Simulation summary

hybrid DFT (HSE06) run on VOF₂ [C2/c, monoclinic] finished: magnetic moment per atom = 0.25 μ_B/atom
r²SCAN+U run on ScVP₂O₈ [C2/m, monoclinic] finished: elastic stiffness C46 = 6.3 GPa
hybrid DFT (HSE06) run on alpha-quartz GeO2 [P3121], Si on Ge's site next to Y on Ge's site (remark: Si_Ge–Y_Ge can rearrange into a lower defect; the host may rearrange around Si_Ge–Y_Ge(+2); shallow levels aren't counted) finished: maximum stable defect charge q = 2 e
DFT (r2SCAN) run on Pb₃Pt₂NiY₃ [P6̄2m, hexagonal] finished: interband part of Im ε(ω) at a photon energy of 0.5 eV = 39, interband part of Im ε(ω) at a photon energy of 0.75 eV = 36, interband part of Im ε(ω) at a photon energy of 1 eV = 24, interband part of Im ε(ω) at a photon energy of 1.25 eV = 31, interband part of Im ε(ω) at a photon energy of 1.5 eV = 31, interband part of Im ε(ω) at a photon energy of 2 eV = 21
r²SCAN+U+rVV10 run on CoRb₂Cl₄ [Pnma, orthorhombic] finished: distance to the convex hull = 1 meV/atom, mass per unit volume = 3.01 g/cc
DFT (r2SCAN) run on Cu₃Pt₄Ti₂ [C2/m, monoclinic] finished: bare plasma frequency ωpl = 3.52 eV, Fermi velocity vF (rms) = 3.77 ×10⁵ m/s, bulk resistivity × electron mean free path = 15.8 ×10⁻¹⁶ Ω m², smallest principal plasma frequency = 2.81 eV, max. plasma freq. = 3.98 eV, resistivity scaling figure of merit ρλ for the best axis = 13.0 ×10⁻¹⁶ Ω m²
PBEsol+D3 run on gamma′-GaSe, freestanding sheet, 3 ML finished: energy of cleavage = 0.34 J m-2
r²SCAN+rVV10 run on TiZr₂S₆ [C2/m, monoclinic], calculated at 300 K finished: phonon thermal conductivity (κph) = 4.3 W/m·K, lattice thermal conductivity κ_pure of isotopically pure material = 4.3 W/m·K, phonon thermal conductivity κph in grains of size 100 nm = 2.7 W/m·K, lattice thermal diffusivity αL = 2.5 mm²/s, heat capacity at constant volume (Cv) = 1.71 MJ/(m³ K), heat-capacity-weighted mean anharmonic linewidth relative to frequency (%) = 7.1
PET-OMat-S (machine-learned potential) run on AlGaAsSb [R3m, rhombohedral], shear strain of +4.5% between the [112̄0] and [0001] directions (remark: without LO-TO splitting) finished: highest optical phonon frequency at Γ = 351 cm-1
rVV10 run on NiTa₂S₄ [P3̄m1, trigonal], freestanding sheet, 1 monolayer finished: energy of cleavage = 0.49 J m-2
r²SCAN + SOC run on rock-salt LaN (remark: The undoped crystal's own electrons and holes change the coefficient by 10 μV/K or more up to 10¹⁹ per cm³ at 300 K, up to 10²⁰ at 600 K and up to 10²⁰ at 900 K, and the second set's often at heavier doping and lower temperature too. Those values, of which some even have their sign reversed, hang on the gap, and on giving electrons and holes the same relaxation time. r2SCAN usually makes a gap too narrow. HSE06 gives these bands a gap of 0.65 eV) finished: S (undoped, τ ∝ 1/DOS, 300 K) = -231 μV/K, S (undoped, τ ∝ 1/DOS, 600 K) = -158 μV/K, S (undoped, τ ∝ 1/DOS, 900 K) = -134 μV/K
r²SCAN+rVV10 run on AgSnSb [P4/nmm, tetragonal] finished: calculated band gap Eg = 0.00 eV
DFT (r2SCAN) run on Ag₄PtLa₅ [P4/mmm, tetragonal] finished: ε′(633 nm) = -0.91, Im(ε) at 633 nm = 12
DFT (r2SCAN) run on Mg₄B₆O₁₂Se [I4̄3m, cubic] finished: maximum thickness-shear electromechanical coupling coefficient k² = 3.5 %, maximum e31,f of a clamped film = 0.52 C m⁻², maximum piezoelectric energy-harvesting figure of merit (FOM) = 3.6 GPa
hybrid DFT (HSE06) run on Ti3IrTe6 [R-3] finished: calculated band gap Eg = 0.00 eV
DFT (r2SCAN) run on Sc2Ga2Te [R-3m] finished: calculated Eg^SOC = 0.00 eV